Computed values

## LaSe$_{3}$Y$_{2}$ (space group Immm, no. 71)
r2SCAN+rVV10 results
elastic constant (C44): 14.8 GPa
elastic constant (C55): 90.9 GPa
elastic constant (C66): 18.5 GPa

## Bi$_{4}$CaCu$_{3}$O$_{12}$ (space group Im$\bar{3}$, no. 204)
r²SCAN results
sizes of spin moments (with spin-orbit coupling, Cu): 0.51 μB

## MgO$_{3}$S (space group R$\bar{3}$, no. 148)
r2SCAN shifted to the HSE06 gap results
refractive index at long wavelengths: 1.70
electronic permittivity: 2.89
refractive index at 589 nm: 1.72
birefringence at long wavelengths: 0.005
birefringence at 589 nm: 0.006
Abbe number: 55

## CsCl-type BrCs (space group Pm$\bar{3}$m, no. 221)
r2SCAN+rVV10 shifted to the HSE06 gap results
onset of direct absorption at 10 per μm: 6.18 eV
direct absorption at 589 nm: 0.00 per μm
efficiency of an ideal solar cell 0.5 μm thick by direct absorption: 0.0 %